Calculated properties

- Ruddlesden–Popper BaLa2In2O7: r2SCAN strongest infrared line 260 cm-1, strongest infrared line's intensity 1609 km/mol, total infrared intensity 9714 km/mol, highest polar longitudinal frequency 667 cm-1
- CdO [R3m], electrons: r2SCAN+SOC (remark: The undoped crystal's own electrons and holes change the coefficient by 10 μV/K or more up to 10¹⁸ per cm³ at 300 K, up to 10¹⁸ at 600 K and up to 10¹⁹ at 900 K, and the second set's often at heavier doping and lower temperature too. Those values hang on the gap, and on giving electrons and holes the same relaxation time. r2SCAN usually makes a gap too narrow. HSE06 gives these bands a gap of 1.05 eV) Seebeck coefficient at 900 K (doping 1e+18 per cm³) -99 μV/K, Seebeck coefficient at 900 K (doping 1e+19 per cm³) -105 μV/K
- Li4CoPdO6 [C2]: r2SCAN+U distance to the next valence band of its spin 0.10 eV
- Na2Tm2B2TeO10 [P21/c]: r2SCAN hole mass (at 3° from a) 5.6 m_e, hole mass (along b) 32 m_e, hole mass (at 3° from the normal to the ab plane) 47 m_e